{"formula": "Zn2Al", "sg": "I4/mmm", "xc": "optB88-vdW", "volume of the conventional unit cell [Å³]": 100.7, "number of atoms in the cell": 6}
{"formula": "Y5PtTe4", "sg": "C2/m", "xc": "r²SCAN+rVV10", "unit-cell volume [Å³]": 570.4, "number of formula units Z": 2}
{"formula": "Ba6SbAsCl2Br4", "sg": "I4/mmm", "xc": "HSE06", "cell volume (Z = 2) [Å³]": 1176}
{"formula": "CaO2", "sg": "Fm-3m", "xc": "MACE-MPA-0 (machine-learned potential)", "conventional cell volume [Å³]": 169.2, "number of atoms in the cell": 12}
{"formula": "tetragonal YSi2", "xc": "r2SCAN", "cell volume V (Z = 4) [Å³]": 230.3}
{"formula": "ordered Cs0.25K0.75", "sg": "Fm-3m", "xc": "PET-OMAD-S (machine-learned potential)", "unit-cell volume (16 atoms) [Å³]": 1267}
{"formula": "Pt3Ag", "sg": "Cmmm", "xc": "r2SCAN", "volume of the conventional unit cell [Å³]": 124.8, "number of atoms in the cell": 8, "volume per atom [Å³]": 15.61}
{"formula": "double perovskite Ba2YBiO6", "xc": "PET-OMAD-S (machine-learned potential)", "volume of the unit cell [Å³]": 629.4, "number of atoms in the cell": 40}
{"formula": "FeRu4Si5", "sg": "R-3m", "xc": "r2SCAN", "unit cell volume (hexagonal axes, 30 atoms) [Å³]": 360.0}
{"formula": "Co8ZnAl7", "sg": "Pm-3m", "xc": "r2SCAN", "cell volume (Z = 1) [Å³]": 182.2}
{"formula": "MnInO3", "sg": "Pnma", "xc": "r²SCAN+U", "unit cell volume [Å³]": 217.2, "number of formula units Z": 4, "volume per atom [Å³]": 10.86}
{"formula": "FeCo4Pd3B8", "sg": "P1", "xc": "PBEsol", "cell volume (Z = 1) [Å³]": 136.7}
{"formula": "InMnOSe", "sg": "P4/nmm", "xc": "r2SCAN", "cell volume (Z = 2) [Å³]": 168.7}
{"formula": "SrCuSF", "sg": "P4/nmm", "xc": "r²SCAN+D4", "volume of the conventional unit cell [Å³]": 132.7, "number of formula units Z": 2}
{"formula": "La2ScInO6", "sg": "P21/c", "xc": "MACE-MPA-0 (machine-learned potential)", "volume of the unit cell [Å³]": 279.7, "number of atoms in the cell": 20}
{"formula": "4H-Ag", "sg": "P63/mmc", "xc": "LDA", "unit cell volume [Å³]": 64.28, "number of atoms in the cell": 4}
{"formula": "AlB6As7", "sg": "R3", "xc": "PET-OMat-S (machine-learned potential)", "unit cell volume (hexagonal axes, 42 atoms) [Å³]": 638.7}
{"formula": "ordered In0.5Ga0.5S", "sg": "P4/mmm", "xc": "LDA", "unit cell volume (4 atoms) [Å³]": 77.19, "volume per atom [Å³]": 19.30}
{"formula": "Mn4CoPd2Ni", "sg": "I4/mmm", "xc": "MACE-MPA-0 (machine-learned potential)", "unit cell volume (16 atoms) [Å³]": 221.2}
{"formula": "MnCo2", "sg": "P-3m1", "xc": "MEAM (force field)", "cell volume V [Å³]": 34.05, "number of formula units Z": 1}
{"formula": "ordered As0.5P1.5Ga0.5Al0.5", "sg": "Imm2", "xc": "PBE", "unit cell volume (12 atoms) [Å³]": 267.7}
{"formula": "Rb2CrMoF6", "sg": "Fm-3m", "xc": "PBE", "conventional cell volume [Å³]": 678.0, "number of formula units Z": 4, "volume per atom [Å³]": 16.95}
{"formula": "YBiS3", "sg": "P213", "xc": "r²SCAN+rVV10", "cell volume V (20 atoms) [Å³]": 527.8}
{"formula": "Y3Sn2Ge2", "sg": "Cmcm", "xc": "r2SCAN", "volume of the unit cell [Å³]": 689.0, "number of formula units Z": 4}
{"formula": "Pd3Al", "sg": "I4/mmm", "xc": "vdW-DF", "unit cell volume [Å³]": 125.9, "number of atoms in the cell": 8, "volume per atom [Å³]": 15.74}
{"formula": "M-type GdTaO4", "sg": "C2/c", "xc": "r2SCAN", "volume of the unit cell [Å³]": 303.2, "number of formula units Z": 4}
{"formula": "antifluorite Li2Te", "xc": "PBE+D4", "cell volume [Å³]": 265.6, "number of formula units Z": 4, "volume per atom [Å³]": 22.13}
{"formula": "DyRu2Si2", "sg": "I4/mmm", "xc": "PET-OMat-S (machine-learned potential)", "unit-cell volume (10 atoms) [Å³]": 166.8}
{"formula": "SiC", "sg": "P63/mmc", "xc": "r²SCANh", "cell volume V [Å³]": 86.96, "number of atoms in the cell": 8}
{"formula": "Ni6GeSi2", "sg": "P-62m", "xc": "PBEsol", "volume of the conventional unit cell (Z = 1) [Å³]": 98.95}
{"formula": "zinc-blende AgBr", "xc": "PET-MAD-S 1.6 (machine-learned potential)", "conventional cell volume (8 atoms) [Å³]": 244.0}
{"formula": "GeSi3", "sg": "R-3m", "xc": "PBEsol", "unit-cell volume (hexagonal axes) [Å³]": 268.3, "number of formula units Z": 3, "volume per atom [Å³]": 22.36}